Calculated properties

Formula  Space group  Method  Result
monoclinic Na2Cu2ZrS4 (sodium copper zirconium sulfide)  C2/m, #12  MACE-MPA-0 (machine-learned potential)  conventional cell volume 342.7 Å³; number of formula units Z 2
triclinic CuMn2CrO6 (copper manganese chromium oxide)  P1, #1  r2SCAN+U  conventional cell volume 98.70 Å³; number of atoms in the cell 10
cubic Cs2TlInF6 (cesium thallium indium fluoride)  Fm-3m, #225  HSE06  conventional cell volume 873.2 Å³; number of atoms in the cell 40
monoclinic Y2SnTe4 (yttrium tin telluride)  C2/m, #12  PET-MAD-S 1.6 (machine-learned potential)  conventional cell volume 501.0 Å³; number of atoms in the cell 14
rhombohedral InYN2 (indium yttrium nitride)  R3m, #160  PET-MAD-S 1.6+D3(BJ) (machine-learned potential)  conventional cell volume (hexagonal axes) 202.4 Å³; number of formula units Z 3; volume per atom 16.86 Å³
KBaInMoO6  F-43m  r2SCAN  conventional cell volume 544.0 Å³; number of atoms in the cell 40
orthorhombic Se2TeY2  Immm, #71  HSE06  conventional cell volume (10 atoms) 321.4 Å³
CsGaH4  P42/nmc  r2SCAN  conventional cell volume (Z = 2) 241.4 Å³
hexagonal VNb4N5 (vanadium niobium nitride)  P-6m2, #187  r2SCAN  conventional cell volume (Z = 1) 104.3 Å³; volume per atom 10.43 Å³
orthorhombic Mg3ZnSe4 (magnesium zinc selenide)  Cmmm, #65  PBE  conventional cell volume 335.9 Å³; number of atoms in the cell 16
MnB2SiO6  R-3  r2SCAN  conventional cell volume (hexagonal axes) 259.3 Å³; number of formula units Z 3
Cd4S3Se  Pmn21  PBEsol  conventional cell volume 408.3 Å³; number of formula units Z 2
hexagonal nickel nitride  -  PET-OMat-S (machine-learned potential)  conventional cell volume 78.73 Å³; number of formula units Z 2
rhombohedral AgMn4O8 (silver manganese oxide)  R-3m, #166  MACE-MPA-0 (machine-learned potential)  conventional cell volume (hexagonal axes, Z = 3) 529.0 Å³
monoclinic IrPbTe4 (iridium lead telluride)  P2/m, #10  rVV10  conventional cell volume 177.8 Å³; number of formula units Z 1; volume per atom 29.64 Å³
γ-sodium aluminate  -  r2SCAN  conventional cell volume 198.4 Å³; number of atoms in the cell 16
NbW3Mo  Fmm2  MACE-MPA-0 (machine-learned potential)  conventional cell volume 327.7 Å³; number of formula units Z 4
cubic intermetallic HfScZnGa  F-43m, #216  PET-OMAD-S (machine-learned potential)  conventional cell volume (16 atoms) 283.6 Å³
orthorhombic intermetallic Fe2CrMn  Immm, #71  PBEsol  conventional cell volume 86.51 Å³; number of formula units Z 2; volume per atom 10.81 Å³
orthorhombic K2PdSe2 (potassium palladium selenide)  Immm, #71  r2SCAN  conventional cell volume (10 atoms) 271.1 Å³; volume per atom 27.11 Å³
Ba4PtSe3  R-3m  r2SCAN+rVV10  conventional cell volume (hexagonal axes, 24 atoms) 841.0 Å³; volume per atom 35.04 Å³
orthorhombic CO2Sc3  Immm, #71  r2SCAN  conventional cell volume 138.7 Å³; number of formula units Z 2; volume per atom 11.56 Å³
α-yttrium trialuminide  -  HSE06  conventional cell volume 157.0 Å³; number of atoms in the cell 8
monoclinic NiSnF8 (nickel tin fluoride)  C2/m, #12  r2SCAN+rVV10  conventional cell volume (20 atoms) 236.8 Å³; volume per atom 11.84 Å³